At the r2SCAN+rVV10 level, the AuSn (10$\bar{1}$0)/cubic CdS (110) interface shows a shortest nearest-neighbor distance across the interface of 2.53 Å and an interfacial dipole of -0.57 eV. According to r2SCAN+rVV10, Fm-3m TiN(100) on Cmcm InBr(010) has a shortest nearest-neighbor distance across the interface of 3.06 Å and an interfacial dipole of -0.32 eV. At the DFT-r2SCAN level, the InSbTe$_4$ (010) surface (C2/m, #12) (slab thickness = 8.6 Å) shows an electron work function of 4.99 eV. At the r2SCAN+U level, TlMoF6 (C2/m) shows a m*$_{DOS}$ (electrons) of 14 mₑ, a N$_C$ (300 K) of 1.3e+21 per cm³, a splitting between the lowest CB and the next like-spin CB of 0.01 eV, an energy offset to the CBM of the other spin channel of 0.54 eV, a m$_h$ of 4.0 mₑ and a DOS effective mass m*$_{DOS}$ (holes) of 5.1 mₑ.